Computed values

We ran r²SCAN on CrMo₂S₄ (C2/c, #15) and found that its 3d orbital population per Cr atom (occupied states) is 4.8, its chromium 3d band centre (filled states only, Fermi level at zero) is -2.71 eV, its 4d orbital population per Mo atom (occupied states) is 5.2, its molybdenum 4d band centre (filled states only, Fermi level at zero) is -3.53 eV, its 3p orbital population per S atom (occupied states) is 4.5 and its sulfur 3p band centre (filled states only, Fermi level at zero) is -4.84 eV. When ordered K₂Se₀.₅S₀.₅ (P4/mmm, #123) is calculated with HSE06, the calculated E_gap is 3.09 eV. We ran PBEsol+U on MnPS3 (C2/m) and found that its εs is 9.3. We ran r²SCAN on Co₃Pt (Pmmn, #59) and found that its D(EF) is 0.51 per eV per atom.